Calculated properties

crystal; space group; theory; remark; result
Mg2SiO4; Fd-3m; PBEsol+D3(BJ); -; "unit-cell volume (Z = 8) 522.0 Å³; volume per atom 9.321 Å³"
Ag₂AuIn; F222, no. 22; HISS; doubtful: it relaxed to a cell whose proportions differ from the given one's by over 8%; unit-cell volume (16 atoms) 294.9 Å³